Formula, Space group, Functional, Theoretical excess of the smallest direct bandgap over the fundamental bandgap at the DD-RSH-CAM level [eV]
trigonal Hf3TeS5, No. 157, DD-RSH-CAM with spin-orbit coupling, 0.58